crystal; symmetry; lab value; functional; calculated slope of the minimum direct gap vs. ln(V/V0) [eV]; bulk modulus of elasticity [GPa]
hexagonal MoS₂; P6̄m2, no. 187; MoS2 (P63/mmc): bulk modulus 53.4 GPa; r²SCAN+rVV10; -0.63; 36.1